First-principles data

RbTl2MnS4 (I-42m)
functional: r²SCAN+rVV10
unit cell volume (Z = 2): 409.8 Å³
volume per atom: 25.61 Å³

Sb2Te5O16F8 (P-1)
functional: HSE06+D3
unit cell volume: 371.7 Å³
number of formula units Z: 1

Co3CuInBi (P3m1)
functional: GGA-PBEsol
unit cell volume: 83.84 Å³
number of formula units Z: 1

TaNbGe3As (Cm)
functional: HSE
unit cell volume (12 atoms): 210.7 Å³